Computed values

compound	space group	theory	result
LaSiTe$_{3}$	P2$_{1}$/c, no. 14	r2SCAN+rVV10	unit-cell volume (Z = 4) 642.0 Å³
Sr$_{3}$BiN	Pm$\bar{3}$m, no. 221	r²SCAN	unit-cell volume (5 atoms) 143.1 Å³